Simulation summary

DFT (r2SCAN) gives IrRhZnAl (space group F-43m, no. 216) a volume of the conventional unit cell (Z = 4) of 213.3 Å³.
DFT (r2SCAN) predicts that Hf3Co2NiSi3 (space group P3m1, no. 156) has a volume of the conventional unit cell (9 atoms) of 144.4 Å³ and a volume per atom of 16.05 Å³.
DFT (r2SCAN) gives CaCd2Ge2 (space group I4/mmm, no. 139) a volume of the conventional unit cell (Z = 2) of 228.8 Å³.
DFT-PBEsol gives Cs2SrSnTe4 (space group I-42m) a volume of the conventional unit cell of 647.5 Å³ and a number of formula units Z of 2.
DFT (r2SCAN) gives KNaAu2Se2 (space group Amm2, no. 38) a volume of the conventional unit cell of 336.2 Å³, a number of atoms in the cell of 12 and a volume per atom of 28.02 Å³.
DFT (r2SCAN) gives Fe4IrCoSi2 (space group P-4m2) a volume of the conventional unit cell (8 atoms) of 92.05 Å³.
DFT-PBEsol gives In6As5Sb (space group P3m1) a volume of the conventional unit cell (Z = 1) of 351.5 Å³.
r²SCAN+rVV10 predicts that BaSrTa2O7 (space group Immm, no. 71) has a volume of the conventional unit cell (Z = 4) of 627.9 Å³.
DFT-PBEsol gives HfCoCu4 (space group F-43m) a volume of the conventional unit cell of 301.9 Å³ and a number of formula units Z of 4.
r²SCAN+rVV10 gives ZrHg3Cd5 (space group Fmm2, no. 42) a volume of the conventional unit cell (Z = 4) of 770.0 Å³.
DFT (r2SCAN) predicts that Sc3AlN (space group Pm-3m, no. 221) has a volume of the conventional unit cell of 85.40 Å³, a number of formula units Z of 1 and a volume per atom of 17.08 Å³.
SevenNet-0 (machine-learned potential) gives RbKPtF6 (space group P312, no. 149) a volume of the conventional unit cell (Z = 1) of 192.0 Å³.
DFT (r2SCAN) predicts that SiSn (space group P-6m2) has a volume of the conventional unit cell of 108.5 Å³ and a number of atoms in the cell of 4.
r²SCAN+SOC gives RhPt2Sn2 (space group P-3m1, no. 164) a volume of the conventional unit cell of 95.51 Å³ and a number of atoms in the cell of 5.
DFT (r2SCAN) predicts that GeSb2Se4 (space group I-4m2, no. 119) has a volume of the conventional unit cell (14 atoms) of 365.6 Å³.
WC gives MnRhTe (space group F-43m, no. 216) a volume of the conventional unit cell of 224.6 Å³ and a number of formula units Z of 4.
PET-OMat-S (machine-learned potential) gives Mg3H2Cl4 (space group I4/mmm, no. 139) a volume of the conventional unit cell (18 atoms) of 402.5 Å³ and a volume per atom of 22.36 Å³.
DFT (r2SCAN) predicts that In3Al4P4As3 (space group R3m) has a volume of the conventional unit cell (hexagonal axes, 42 atoms) of 996.0 Å³.
SevenNet-0 (machine-learned potential) gives HgBe7S6Te2 (space group P3m1, no. 156) a volume of the conventional unit cell of 283.9 Å³ and a number of atoms in the cell of 16.
DFT-PBEsol gives LaPd2 (space group Fd-3m, no. 227) (remark: doubtful: two programs disagree under PBEsol) a volume of the conventional unit cell (Z = 8) of 465.2 Å³.
PET-OMat-S (machine-learned potential) gives Ru4Ir3RhCo2 (space group C2, no. 5) a volume of the conventional unit cell (20 atoms) of 269.0 Å³.
DFT (r2SCAN) gives MgZn3O4 (space group Pmn21) a volume of the conventional unit cell of 189.3 Å³ and a number of formula units Z of 2.
DFT (r2SCAN) gives NaMn2P2 (space group P-3m1, no. 164) a volume of the conventional unit cell (5 atoms) of 96.05 Å³.
GFN1-xTB (tight binding) predicts that WZ indium arsenide has a volume of the conventional unit cell (Z = 2) of 112.4 Å³ and a volume per atom of 28.11 Å³.
DFT-PBEsol gives Cu3SbS4 (space group P-43m) a volume of the conventional unit cell (Z = 1) of 151.7 Å³.
r²SCAN+rVV10 gives K2ZnGeS4 (space group P42/nnm) a volume of the conventional unit cell (Z = 2) of 359.8 Å³.
rev-vdW-DF2 predicts that SnSb2Te4 (space group R-3m, no. 166) has a volume of the conventional unit cell (hexagonal axes, Z = 3) of 685.4 Å³.
MACE-MPA-0+D3(BJ) (machine-learned potential) predicts that cassiterite (tin dioxide) has a volume of the conventional unit cell of 73.97 Å³ and a number of atoms in the cell of 6.
MACE-MPA-0 (machine-learned potential) predicts that Li2InAlSeS3 (space group P1, no. 1) has a volume of the conventional unit cell of 180.5 Å³ and a number of formula units Z of 1.
PET-OMat-S (machine-learned potential) gives Sr2HfSnO6 (space group Fm-3m, no. 225) a volume of the conventional unit cell of 560.8 Å³ and a number of atoms in the cell of 40.
PBE+D3(BJ) predicts that orthorhombic copper germanium selenide (space group Imm2, no. 44) has a volume of the conventional unit cell (Z = 2) of 260.6 Å³.
r²SCAN+rVV10 predicts that PbFCl-type barium hydride bromide has a volume of the conventional unit cell (Z = 2) of 149.6 Å³.